r2SCAN with HSE06 band edges run on rhombohedral B6 Ca1 Hf1 O18 Sr6 in R-3, nitrogen atom occupying an oxygen lattice site, 18f (0.04, 0.16, 0.38), growth conditions giving the lowest defect formation energy finished: formation energy at the VBM for charge state +1 = 1.87 eV, formation energy at the VBM for charge state 0 = 2.50 eV, formation energy at the VBM for charge state -1 = 4.86 eV
hybrid DFT (HSE06) run on khibinskite (K2ZrSi2O7) finished: theoretical VBM–CBM gap = 6.46 eV
HISS run on orthorhombic Co5 Fe1 in Cmmm, (010) surface plane, 21.0-Å-thick slab finished: theoretical VBM–CBM gap = 0.00 eV
DFT (r2SCAN) run on In4GeS4 in Pa-3, neutral In vacancy, site 24d at 0.04 0.56 0.73, In-rich finished: unrelaxed formation energy E_f = 5.03 eV
r2SCAN with HSE06 band edges run on hexagonal Ag1 Ca1 P1 in P-62m, silver interstitial, at the chemical potential limit most favorable to the defect finished: ΔHf (EF = E_VBM + Eg/2) = 3.37 eV
r2SCAN+rVV10 run on orthorhombic Sr(ClO4)2·9H2O in Cmcm finished: electron effective mass along c = 0.52 m_0, effective mass of electrons along the crystallographic b axis = 0.54 m_0, effective electron mass in the a direction = 0.58 m_0
DFT (r2SCAN) run on orthorhombic Ba1 Pt1 Zn1 in Pnma finished: mean atomic volume = 25.5 Å³/atom
r2SCAN+rVV10 with HSE06 band edges run on NbRuSb(110)/Cu2O(110) junction finished: valence band discontinuity ΔEv (positive if higher in the film) = 1.10 eV, conduction band discontinuity ΔEc (positive if higher in the film) = 0.14 eV
evGW@r2SCAN run on Cs2NaInH6 in Fm-3m, at 3 GPa finished: theoretical minimum vertical band gap = 4.370 eV
DFT (r2SCAN) run on tetragonal Ni4 W1 in I4/m, 300 K finished: phonon frequency at which cumulative κ_lat reaches 50% of the total = 99 cm^-1, phonon frequency at which cumulative κ_lat reaches 90% of the total = 213 cm^-1
hybrid DFT (HSE06) run on Cu3Sb0.875As0.125S4 in I-42m, disordered solid solution (remark: The semilocal gap was 0.15 eV narrower at other k-points than at the end members' valleys, so the gap is too wide by about that) finished: theoretical VBM–CBM gap = 0.45 eV
DFT (r2SCAN) run on CsSi(P2O7)F in P21, at 300 K finished: frequency at 50% cumulative lattice thermal conductivity for 100 nm grains = 121 cm^-1, frequency at 90% cumulative lattice thermal conductivity for 100 nm grains = 437 cm^-1
DFT (r2SCAN) run on a-O-Zr-Al (18.2 at.% Zr and 18.2 at.% Al, balance O), interstitial chlorine atom, site-averaged, EF at the VBM, chemical potential referenced to molecular Cl2 (remark: the same calculation in HSE06 failed its lab check; a learned potential made the glass) finished: formation energy in charge state +1 = 0.83 eV, formation energy in charge state 0 = 1.79 eV, formation energy in charge state -1 = 2.29 eV
r2SCAN+rVV10 run on K3CeSc3Se8 in R-3m finished: theoretical VBM–CBM gap = 1.02 eV
r2SCAN+rVV10 run on monoclinic S4 Sn1 Ta1 in C2/m finished: modulus of rigidity = 25.1 GPa, elastic modulus (E) = 61.3 GPa, negative ratio of transverse to axial strain = 0.22, mass density = 5.38 g/cm^3, modulus of hydrostatic compression = 28.8 GPa, Ranganathan–Ostoja-Starzewski anisotropy index = 3.9
DFT (r2SCAN) run on In5P3Sb2 in Imm2, +4.5% biaxial strain in the (001) plane, other dimensions held finished: E_strained − E_unstrained = 40.94 meV atom⁻¹, average in-plane normal stress (+ tensile, − compressive) = 4.543 GPa